Formula  Space group  Theory  Elastic stiffness constant C11 [GPa]  Elastic stiffness constant C12 [GPa]  Elastic stiffness constant C13 [GPa]  Elastic stiffness constant C33 [GPa]  Elastic stiffness constant C44 [GPa]  Elastic stiffness constant C14 [GPa]
Y3MgNi8  R3m  r²SCAN  207  97.7  86.9  215  47.8  -10.9